Within PBEsol, quasi-harmonic to first order, at constant pressure, with the electrons' part, if any, Cs2MgHgF6 in Fm-3m is found to have a molar heat capacity Cp at 300 K using the PBEsol functional of 237 J/(mol K).

tetragonal SrAg4Cd2 in I4/mmm, #139 was studied in PBEsol, quasi-harmonic to first order, at constant pressure, with the electrons' part, if any, where its molar heat capacity Cp at 300 K using the PBEsol functional equals 179.9 J/(mol K).